Computed values

Formula	Symmetry	Case	Functional	Result
C6H4ClNO2	#1	1 GPa	HSE06+D3(BJ)	wavenumber of the lowest-lying optical phonon at the Brillouin zone centre (negative if imaginary) 69.13 1/cm
fluorite cerium(IV) oxide	-	-0.75% strain applied along the [001] axis	DFT (PBEsol)	wavenumber of the lowest-lying optical phonon at the Brillouin zone centre (negative if imaginary) 282.7 1/cm
ScPb	#63	-	HISS	wavenumber of the lowest-lying optical phonon at the Brillouin zone centre (negative if imaginary) 35.36 1/cm
CaInSnH	#156	-	DFT-LDA	wavenumber of the lowest-lying optical phonon at the Brillouin zone centre (negative if imaginary) 106.9 1/cm
Cr5Cu	#65	-	r2SCAN meta-GGA	wavenumber of the lowest-lying optical phonon at the Brillouin zone centre (negative if imaginary) 117.9 1/cm
La4Si3GeO14	#6	-	DFT (PBEsol)	wavenumber of the lowest-lying optical phonon at the Brillouin zone centre (negative if imaginary) 61.46 1/cm; average high-frequency dielectric constant 3.447; mean long-wavelength refractive index 1.857
1T-hafnium(IV) selenide	-	+0.8% strain applied along the [1-100] axis	rev-vdW-DF2	wavenumber of the lowest-lying optical phonon at the Brillouin zone centre (negative if imaginary) 93.16 1/cm
Al2AsSb	P-4m2	+2.4% biaxial strain in the (001) plane, other dimensions held	HSE06 hybrid DFT	wavenumber of the lowest-lying optical phonon at the Brillouin zone centre (negative if imaginary) 91.37 1/cm
Bi4SeTe5	R-3m	+0.8% uniaxial strain along [1-100]	rVV10	wavenumber of the lowest-lying optical phonon at the Brillouin zone centre (negative if imaginary) 17.59 1/cm
CuMgSe2	#36	-	PET-OMat-S (machine-learned potential)	wavenumber of the lowest-lying optical phonon at the Brillouin zone centre (negative if imaginary) 43.24 1/cm
AgHBrI	#6	-	PET-MAD-S 1.6 (machine-learned potential)	wavenumber of the lowest-lying optical phonon at the Brillouin zone centre (negative if imaginary) -26.41 1/cm
RbCsHg2As2	#164	-	HSE06 hybrid DFT	wavenumber of the lowest-lying optical phonon at the Brillouin zone centre (negative if imaginary) 29.06 1/cm